formula	space group	lab value	functional	result
BeP2(11-1) (C2/c)/MoTe2(0001) (P63/mmc) junction	-	-	r²SCAN+rVV10	work of separation 0.428 J/m²; shortest distance across 3.38 Å; interface dipole 0.0539 eV
TaRu3	Pm-3m, No. 221	-	r²SCAN	density 13.85 g/cm³; energy above competing phases 65 meV/atom; cohesive energy 6.91 eV/atom; states at Fermi level 1.02 per eV per atom
C15H12N4O2	P-1, No. 2	-	HSE	theoretical least direct gap 2.86 eV; theoretical band gap with spin-orbit coupling 2.80 eV
Bi2ZnF11	Ibam, No. 72	-	r²SCAN	electrons per atom (filled shells, F 2p) 5.6; band centre from the Fermi level (filled shells, F 2p) -3.48 eV
CdTe	P6422, No. 181	CdTe (F-43m): electron mass = 0.11 m_e (298 K); CdTe (zincblende, F-43m): electron mass = 0.096 m_e (298 K)	r²SCAN+rVV10	electron mass (in the ab plane) 0.088 m_e; electron mass (along c) 0.066 m_e
LaPt	Cmcm, No. 63	-	r²SCAN	thermal pressure at 300 K (a) 3.0 MPa/K; thermal pressure at 300 K (b) 3.1 MPa/K; thermal pressure at 300 K (c) 3.5 MPa/K
LaYO3(100) (Pnma)/PbBi2S4(001) (Pnma) heterojunction	-	-	r²SCAN+rVV10 with HSE06 band edges	valence offset (film less substrate) -1.68 eV
PbS	P63/mmc, No. 194	PbS (Fm-3m): bulk modulus = 52.8 GPa	r²SCAN+rVV10	bulk modulus 59 GPa